DFT results

Calculations on SiGe3 (space group P-4m2) with GFN1-xTB (tight binding) yield a unit cell volume (4 atoms) of 94.87 Å³.

Calculations on Cd$_4$BeSTe$_4$ (space group R3m) with PET-OMAD-S (machine-learned potential) yield a volume of the unit cell (hexagonal axes, 30 atoms) of 892.1 Å³.